Simulation summary

| formula | symmetry | functional | remark | highest zone-center phonon frequency with LO-TO splitting [cm-1] |
|---|---|---|---|---|
| SrFe₂As₂ | I4/mmm, No. 139 | AM05 | the same as without the splitting, since it is a metal in AM05 | 328 |